{"compound": "pseudobrookite-type CoTi2O5", "method": "HSE06", "phonon mean-free-path at a normalised accumulated thermal conductivity of 0.5 at 300 K (Peierls–Boltzmann equation, HSE06) [nm]": 57.8, "four-phonon scattering rate normalized to the total rate for heat-carrying phonons at 300 K (BTE at the HSE06 level) [%]": 8.7}
{"compound": "orthorhombic Ca5Al6O14", "space_group": "Cmc2_1", "method": "HSE06", "phonon mean-free-path at a normalised accumulated thermal conductivity of 0.5 at 300 K (Peierls–Boltzmann equation, HSE06) [nm]": 24.1, "four-phonon scattering rate normalized to the total rate for heat-carrying phonons at 300 K (BTE at the HSE06 level) [%]": 14.5}
{"compound": "triclinic V4O7", "space_group": "P-1", "method": "HSE06", "phonon mean-free-path at a normalised accumulated thermal conductivity of 0.5 at 300 K (Peierls–Boltzmann equation, HSE06) [nm]": 56.4, "four-phonon scattering rate normalized to the total rate for heat-carrying phonons at 300 K (BTE at the HSE06 level) [%]": 2.5, "relative increase in HSE06 κph at T = 300 K with all elements monoisotopic [%]": 0.04}